Calculated properties

Crystal	Symmetry	Theory	Result
K$_3$ErTm$_2$Se$_6$	C2/m	r²SCAN+rVV10	nearest neighbours (Tm–Se) 2.83 Å; nearest neighbours (Er–Se) 2.84 Å; nearest neighbours (K–Se) 3.25 Å
RuPtAs$_6$	C2/m	DFT-r2SCAN	nearest neighbours (Ru–As) 2.43 Å; nearest neighbours (As–As) 2.48 Å; nearest neighbours (Pt–As) 2.49 Å
Hf$_6$PdCu	I4/mmm	DFT-r2SCAN	nearest neighbours (Hf–Cu) 2.86 Å; nearest neighbours (Hf–Pd) 2.86 Å; nearest neighbours (Hf–Hf) 3.10 Å
Nb$_6$FePt	Pm-3	DFT-r2SCAN	nearest neighbours (Nb–Nb) 2.54 Å; nearest neighbours (Nb–Fe) 2.87 Å; nearest neighbours (Nb–Pt) 2.88 Å
SrFe$_2$OSe$_2$	Pmmn	DFT-r2SCAN	nearest neighbours (Fe–O) 1.88 Å; nearest neighbours (Fe–Se) 2.42 Å; nearest neighbours (Sr–O) 2.51 Å
K$_2$EuBe$_2$F$_8$	R-3m	DFT-r2SCAN	nearest neighbours (Be–F) 1.54 Å; nearest neighbours (Eu–F) 2.53 Å; nearest neighbours (K–F) 2.57 Å
2H-CuGaO2	P63/mmc	DFT-r2SCAN	nearest neighbours (Cu–O) 1.85 Å; nearest neighbours (Ga–O) 1.99 Å
AgBiNiF$_6$	P-31c	r²SCAN+U	nearest neighbours (Ni–F) 2.01 Å; nearest neighbours (Bi–F) 2.28 Å; nearest neighbours (Ag–F) 2.46 Å
Gd2ThMg	P4/mmm	DFT-r2SCAN	nearest neighbours (Gd–Mg) 3.37 Å; nearest neighbours (Gd–Th) 3.51 Å
Zr3S4	P-1	DFT-r2SCAN	nearest neighbours (Zr–S) 2.50 Å
C$_{16}$H$_{18}$ClNO$_3$	P-1	r²SCAN+rVV10	nearest neighbours (H–O) 0.97 Å; nearest neighbours (H–N) 1.05 Å; nearest neighbours (C–H) 1.08 Å; nearest neighbours (C–O) 1.23 Å; nearest neighbours (C–C) 1.36 Å; nearest neighbours (H–Cl) 2.01 Å
Y$_2$Ni$_6$Ge$_3$	P-62m	DFT-r2SCAN	nearest neighbours (Ni–Ge) 2.34 Å; nearest neighbours (Ni–Ni) 2.36 Å; nearest neighbours (Y–Ni) 2.90 Å
SrMn(SeO3)2	P21/c	r²SCAN+U	nearest neighbours (Se–O) 1.70 Å; nearest neighbours (Mn–O) 2.10 Å; nearest neighbours (Sr–O) 2.47 Å
Pt$_5$ZnBi	P4/mmm	DFT-r2SCAN	nearest neighbours (Pt–Pt) 2.75 Å; nearest neighbours (Pt–Zn) 2.75 Å; nearest neighbours (Pt–Bi) 2.82 Å
TlCeTeS	R3m	r²SCAN+rVV10	nearest neighbours (Ce–S) 2.85 Å; nearest neighbours (Ce–Te) 3.21 Å; nearest neighbours (Tl–Te) 3.33 Å
Ag$_3$OsCl$_2$F$_6$	C2/m	DFT-r2SCAN	nearest neighbours (Os–F) 1.89 Å; nearest neighbours (Ag–Cl) 2.47 Å
intermetallic ScTaNi2Sn2	Pmn2_1	DFT-r2SCAN	nearest neighbours (Ta–Ni) 2.45 Å; nearest neighbours (Ni–Sn) 2.54 Å; nearest neighbours (Sc–Ni) 2.62 Å
NaAg$_2$PuBr$_6$	R-3	r²SCAN+rVV10	nearest neighbours (Ag–Br) 2.84 Å; nearest neighbours (Pu–Br) 2.88 Å; nearest neighbours (Na–Br) 2.91 Å
Pt$_2$SnS$_6$	C2/m	r²SCAN+rVV10	nearest neighbours (Pt–S) 2.38 Å; nearest neighbours (Sn–S) 2.56 Å
C$_{13}$H$_{24}$OS$_2$	P2$_1$	r²SCAN+rVV10	nearest neighbours (C–H) 1.09 Å; nearest neighbours (O–S) 1.50 Å; nearest neighbours (C–C) 1.52 Å; nearest neighbours (C–S) 1.81 Å
gamma-CsPbI3	Pnma	r²SCAN+rVV10	nearest neighbours (Pb–I) 3.19 Å; nearest neighbours (Cs–I) 3.83 Å
Sc$_5$Ni$_2$As	I4/mcm	DFT-r2SCAN	nearest neighbours (Ni–Ni) 2.54 Å; nearest neighbours (Sc–Ni) 2.66 Å; nearest neighbours (Sc–As) 2.90 Å
YbNi	Pnma	DFT-r2SCAN	nearest neighbours (Ni–Ni) 2.34 Å; nearest neighbours (Yb–Ni) 2.85 Å
ZrNiAl	Pnma	DFT-r2SCAN	nearest neighbours (Ni–Al) 2.43 Å; nearest neighbours (Zr–Ni) 2.66 Å